First-principles data

orthorhombic La2FeSn4 (Amm2)
functional: r²SCAN
bulk modulus K: 59 GPa

tetragonal ordered Ba0.75Sr0.25Zn (P4/mmm)
functional: r²SCAN
bulk modulus K: 24 GPa

tetragonal Hf4Ni3P8 (P-4m2)
functional: PBEsol
bulk modulus K: 167 GPa

orthorhombic BaIn4O7 (Cmcm)
functional: r²SCAN
bulk modulus K: 135 GPa

Sr3Pd2Cu2Ge4 (Immm)
functional: r²SCAN
bulk modulus K: 70 GPa

monoclinic ZrTaVSi6 (P2)
functional: PET-OMAD-S (machine-learned potential)
bulk modulus K: 156 GPa

monoclinic Sr2Ni2Ga3 (C2/m)
functional: r²SCAN
bulk modulus K: 67 GPa

triclinic Cu16Zn7TiSn8Se24S8 (P1)
functional: r²SCAN
bulk modulus K: 66 GPa